With r²SCAN+rVV10 with HSE06 band edges, we obtain for a Mg-for-Al substitution in monoclinic Ba₂CaAl₂As₄ (C2/m, No. 12) a transition level ε(0/−) measured from the VBM of 0.14 eV and a transition level ε(0/−) measured down from the CBM of 0.70 eV. Calculations on tetragonal RhZnGe (I4/mmm, No. 139) with r2SCAN yield an absorptive part of the interband relative permittivity at 3 eV of 15 and an absorptive part of the interband relative permittivity at 5 eV of 11.